r2SCAN meta-GGA run on ordered TiPdAuIn0.5Al0.5 (P-4m2) finished: ΔE_hull = 60 meV atom⁻¹, crystal binding energy relative to isolated atoms = 4.37 eV/atom, Fermi-level density of states = 0.52 per eV per atom, bare Sommerfeld coefficient = 4.92 mJ/(mol K²), density ρ = 10.66 g/cm3, formation energy with SOC = -0.582 eV/atom
PBEsol+DMFT run on NiTe (I4/m) finished: linear specific heat coefficient γ = 4.178 mJ/(mol K²)